Compound & Symmetry & System & Theory & Remark & Result \\
\hline
hafnium dioxide (HfO2) & Pca2_1 & magnesium-for-hafnium substitution & HSE06 & the host may rearrange around Mg_Hf(0) & transition level ε(2-/0) measured from the VBM 1.14 eV; transition level ε(2-/0) measured down from the CBM 4.95 eV \\
ScSb3S6 & P21/m & - & r2SCAN+rVV10 & - & B/G 1.87; P-wave velocity VP 3.75 km/s; transverse sound velocity 2.09 km/s; Debye-averaged speed of sound 2.33 km/s; θD 243 K; minimal lattice thermal conductivity (k_min) 0.54 W/m-K \\
aluminium tantalate (AlTaO4) & I4_1md & - & r2SCAN & - & absolute value of eQV_zz/h at the tantalum nucleus 1382 MHz; highest pure quadrupole resonance frequency of tantalum 282 MHz \\
CaHg3 & P6_3/mmc & - & r2SCAN & - & incompressibility 44 GPa \\
HfPdCuIn & F-43m & - & PBEsol & - & mass density 11.63 g/cm³; decomposition energy (negative if stable) -2 meV per atom; density of states at the Fermi energy 0.38 per eV per atom \\
HfTi2O & C2/c & - & r2SCAN & - & net spin moment 0.00 μ_B/atom \\
La5Au3 & C2/m & - & r2SCAN & - & calculated band gap 0.00 eV \\
tetragonal ZnGa2Se4(100) with a cubic AlP(100) overlayer & - & - & r2SCAN+rVV10 & - & shortest nearest-neighbor distance across the interface 2.27 Å \\
SrInP & P3m1 & - & HSE06 & - & calculated band gap 0.86 eV \\
ZrRhPdPt & Pmmm & - & r2SCAN & - & main component Vzz of the EFG tensor at Pd -5.60 ×10²¹ V/m²; asymmetry parameter of the electric field gradient at Pd 0.14; absolute value of eQV_zz/h at the palladium nucleus 89.4 MHz; highest pure quadrupole resonance frequency of palladium 26.7 MHz \\
Tl2Cr2USe6 & C2/m & - & r2SCAN+rVV10 & - & net spin moment 0.73 μ_B/atom \\
h-yttrium indate & - & p-type conduction & HSE06+SOC & - & thermopower S with 1e+18 carriers/cm³ at 900 K 838 uV/K; thermopower S with 1e+19 carriers/cm³ at 900 K 639 uV/K; thermopower S with 1e+20 carriers/cm³ at 900 K 441 uV/K; thermopower S with 1e+21 carriers/cm³ at 900 K 243 uV/K \\
KNaBaO2 & P2_1/m & - & r2SCAN+rVV10 & - & net spin moment 0.00 μ_B/atom \\
LaTaN3 & P2_1/c & - & r2SCAN with the gap of HSE06, with independent particles & - & maximum principal long-wavelength index of refraction 3.09; effective single-oscillator energy 4.5 eV \\
CsBrF2 & R-3m & - & r2SCAN & - & hole effective mass in the ab plane 7.8 m₀; mh* along c 7.7 m₀ \\
TlCd2SbO6 & R3 & - & r2SCAN & - & E_hull 17 meV per atom; cohesive energy 3.66 eV/atom; mass density 8.19 g/cm³; formation energy with SOC -1.265 eV/atom \\
Sr2NAt & R-3m & - & r2SCAN & - & r²SCAN energy gap without spin-orbit interaction 2.06 eV \\
ZnInSn2 & P4/mmm & - & r2SCAN & - & hyperbolic bandwidth 0.00 eV; average interband ε₂ between 800 and 2500 nm 78 \\
RhSF & P3m1 & interstitial F & r2SCAN+rVV10 with HSE06 band edges & - & transition level ε(-/+) measured from the VBM 1.17 eV; transition level ε(-/+) measured down from the CBM 0.88 eV \\
Nb3Se4 & C2/m & - & r2SCAN & - & elastic tensor component C44 58.2 GPa; elastic tensor component C55 57.7 GPa; elastic tensor component C66 53.7 GPa; elastic tensor component C15 -4.9 GPa; elastic tensor component C25 12.8 GPa; elastic tensor component C35 17.8 GPa \\
AuAsSe & P2_1/m & at 3 GPa & PET-OMat-S (machine-learned potential) & - & atomic volume 20.3 Å3/atom \\
C13H14N2O5S & P-1 & - & r2SCAN+rVV10 & - & H–O nearest-neighbor distance 0.98 Å; H–N nearest-neighbor distance 1.03 Å; C–H nearest-neighbor distance 1.08 Å; C–O nearest-neighbor distance 1.22 Å; C–N nearest-neighbor distance 1.34 Å; smallest carbon–carbon separation d_min 1.36 Å \\
rock salt zinc polonide & - & - & GAM & - & longitudinal wave speed cL in a polycrystal 2.376 km/s; transverse sound velocity vt of the polycrystalline aggregate 1.145 km/s; Debye temperature from elastic wave velocities 123.3 K \\
Ca5S4Se & C2/m & - & SevenNet-l3i5 (machine-learned potential) & - & formation enthalpy -2.13 eV/atom \\
amorphous 26.7Y2O3–51.9ZrO2–21.5La2O3 (mol%) & - & - & r2SCAN+rVV10 & a learned potential made the glass & average La Born effective charge Z* 4.15 e; average O Born effective charge Z* -2.55 e; average Y Born effective charge Z* 3.78 e; average Zr Born effective charge Z* 4.84 e \\
BaCu3PSe5 & P-1 & - & r2SCAN & - & mass density 5.28 g/cm³; decomposition energy (negative if stable) 34 meV per atom; cohesive energy 3.64 eV/atom; density of states at the Fermi energy 0.30 per eV per atom \\
HfMo2O8 & P-31c & F on O's site, site 12i at 0.05 0.36 0.8, in the growth that favours it most & r2SCAN+rVV10 with HSE06 band edges & further charges may be stable & defect formation energy ΔHD,q (q = +1, EF = EV) -2.51 eV; defect formation energy ΔHD,q (q = 0, EF = EV) 1.24 eV \\
BaLaCu2As2 & P-3m1 & - & r2SCAN & - & main component Vzz of the EFG tensor at Ba -8.50 ×10²¹ V/m²; asymmetry parameter of the electric field gradient at Ba 0.00; absolute value of eQV_zz/h at the barium nucleus 48.5 MHz; highest pure quadrupole resonance frequency of barium 24.3 MHz; main component Vzz of the EFG tensor at La -0.65 ×10²¹ V/m²; asymmetry parameter of the electric field gradient at La 0.00 \\
BaScB2O6 & R-3 & - & r2SCAN & - & formation enthalpy -2.95 eV/atom \\
C12H8Br2CoN4 & Pnnm & - & r2SCAN+rVV10 & - & C–H nearest-neighbor distance 1.08 Å; C–N nearest-neighbor distance 1.16 Å; smallest carbon–carbon separation d_min 1.38 Å; Co–N nearest-neighbor distance 2.12 Å; Co–Br nearest-neighbor distance 2.59 Å \\
C12H12S4 & P2_1/c & at 6 GPa & optB88-vdW & - & mh* (harmonic average over directions) 0.606 m₀ \\
RbK2LaBr6 & R3 & - & MS0 & doubtful & mh* (harmonic average over directions) 8.609 m₀ \\